* Sn$_4$As$_3$ (R$\bar{3}$m): DFT-r2SCAN logarithmic mean energy of the phonons that couple in r2SCAN 11.5 meV, London penetration depth without defects in r2SCAN 48 nm, coherence length without defects in r2SCAN 1252 nm, product of λ and the phonons' mean square energy in r2SCAN 90 meV²
* TbThSe$_2$ (R$\bar{3}$m): DFT-r2SCAN logarithmic mean energy of the phonons that couple in r2SCAN 5.0 meV, London penetration depth without defects in r2SCAN 51 nm, coherence length without defects in r2SCAN 143 nm, spread of the superconducting gap over the Fermi surface in r2SCAN 86 %, product of λ and the phonons' mean square energy in r2SCAN 67 meV²